Simulation summary

r²SCAN run on BaCu2Au3 (space group P6/mmm) finished: density of states at the Fermi level with spin-orbit coupling = 0.39 per eV per atom
r2SCAN+U run on columbite Nb2CoO6(100) surface, terminated by a half-occupied layer of Co over O finished: displacement of surface cobalt atoms away from the middle of the slab = -0.55 Å
r²SCAN run on Ir2Ni5Cr (space group Pbam, No. 55) finished: formation energy = 0.01 eV per atom
r2SCAN shifted to the HSE06 gap run on CrMg3N4 (space group Pmn2_1, No. 31) finished: long-wavelength refractive index = 2.42, ε_∞ = 5.85, optical constant n at 589 nm = 2.61, long-wavelength refractive-index anisotropy = 0.018, birefringence Δn at 589 nm = 0.030, Abbe number = 8.1
r²SCAN run on WMgO4 (space group P2/c, No. 13) finished: average electronic dielectric constant = 3.80, average total dielectric constant (electronic + ionic) = 10.2, average polar phonon energy = 84 meV, average phonon energy = 51 meV; vs lab value: static permittivity = 18 (298 K, eps11 component, 5-500 kHz)
SevenNet-0 (machine-learned potential) run on CrMo4Ni (space group P3m1) finished: formation energy = 0.07 eV per atom
r2SCAN with HSE06 band edges run on Ga2AlN3 (space group Imm2), O on N's site, site 4d at 0 0.16 0.76, in the growth that favours it most finished: formation energy in the +1 charge state with the Fermi level at the valence band maximum = -1.60 eV, formation energy in the 0 charge state with the Fermi level at the valence band maximum = 2.13 eV, formation energy in the -1 charge state with the Fermi level at the valence band maximum = 6.57 eV
LDA run on NiAgIr3 (space group Cm) finished: D(E) averaged from about 0.2 eV below to about 0.2 eV above E_F = 1.268 states/eV per atom
r²SCAN run on Al2Cu2STe3 (space group C2, No. 5) finished: formation energy = -0.53 eV per atom
r²SCAN run on Pd3Ca4 (space group C2/m, No. 12) finished: reflectance at 450 nm = 36 %, reflectance at 550 nm = 48 %, reflectance at 633 nm = 62 %, reflectance at 650 nm = 64 %
r²SCAN run on InHgBa(121) surface (space group Imm2, No. 44) finished: surface energy per unit area = 0.59 J m⁻²
a learned potential run on amorphous Al-Si-O-N (cation ratio Al:Si = 55:45, N/(N+O) = 0.24) finished: mass per unit volume = 2.781 g/cm3, atomic density (N) = 82.791 atoms/nm³, average cation coordination = 4.166
r²SCAN run on BiPt2Ca2 (space group C2/c, No. 15) finished: calcium electric field gradient (V_zz) = 2.01 ×10²¹ V/m², Ca-site field-gradient asymmetry parameter = 0.77, unsigned quadrupole coupling constant (QCC) of Ca = 1.98 MHz, frequency of the uppermost Ca NQR line = 0.398 MHz, bismuth electric field gradient (V_zz) = 25.8 ×10²¹ V/m², Bi-site field-gradient asymmetry parameter = 0.50
r2SCAN+rVV10 run on F-43m CdS(100) on Fm-3m NdN(100) finished: work of separation W_sep = 1.06 J m⁻², minimum interfacial distance = 2.23 Å, interface dipole potential = 1.22 eV
r²SCAN run on SrAl4Sb2O12 (space group I4/m), at 600 K finished: median mean free path of heat carriers = 9.3 nm, thermal-conductivity-weighted median phonon group velocity = 2.9 km s⁻¹, median τ of heat-carrying phonons = 3.4 ps
HSE run on Cs2TiI2Br4 (space group I4/mmm) finished: calculated band gap E_g = 2.11 eV; vs lab value: Cs2TiI2Br4 (phase not stated): band gap = 1.38 eV
r2SCAN + spin-orbit coupling run on AlYbLiF6 (space group P-31c, No. 163), holes (remark: The undoped crystal's own electrons and holes change the coefficient by 10 μV/K or more up to 10²¹ per cm³ at 300 K, up to 10²¹ at 600 K and up to 10²¹ at 900 K, and the second set's often at heavier doping and lower temperature too. Those values, of which some even have their sign reversed, hang on the overlap, and on giving electrons and holes the same relaxation time. r2SCAN can close a real gap; The holes are so heavy that they may hop rather than move in bands, which the calculation assumes) finished: Seebeck coefficient α for a doping density of 1e+18/cm³ at 900 K = -60 uV/K, Seebeck coefficient α for a doping density of 1e+19/cm³ at 900 K = -60 uV/K, Seebeck coefficient α for a doping density of 1e+20/cm³ at 900 K = -61 uV/K, Seebeck coefficient α for a doping density of 1e+21/cm³ at 900 K = -68 uV/K
r²SCAN run on PaCuTlS4 (space group P2_1/m, No. 11) finished: ε′(633 nm) = 9.7, imaginary part of the dielectric function at 633 nm = 11
r2SCAN+D3(BJ) run on Al4Se3S3 (space group Cm) finished: lowest Γ-point phonon frequency excluding acoustic modes (imaginary reported as negative) = 55.42 cm-1
r2SCAN with HSE06 band edges run on Hf3CeO8 (space group P-1, No. 2), vacancy on the Ce sublattice (V_Ce) finished: number of unpaired electrons in the -4 charge state = 0.00
r²SCAN run on Li2B3O4F3 (space group P2_12_12_1, No. 19), 300 K finished: lattice thermal conductivity at a crystallite size of 100 nm = 1.2 W m⁻¹ K⁻¹, C_V/V = 2.24 MJ/(m³ K)
r2SCAN+rVV10 run on Fddd Sc2Te3(001) on P63mc CuI(11-20) finished: work of separation W_sep = 0.32 J m⁻², minimum interfacial distance = 2.53 Å, interface dipole potential = 0.30 eV
r²SCAN run on LiLuC2O6 (space group R-3, No. 148) finished: occupation n_5d per Lu atom = 1.1, Lu 5d-band center vs. VBM (occupied states) = -4.15 eV, occupation n_4f per Lu atom = 14, Lu 4f-band center vs. VBM (occupied states) = -2.23 eV, occupation n_2p per C atom = 1.4, C 2p-band center vs. VBM (occupied states) = -6.08 eV
r²SCAN run on AuPd3Hf2 (space group P4mm, No. 99) finished: calculated band gap including spin-orbit coupling = 0.00 eV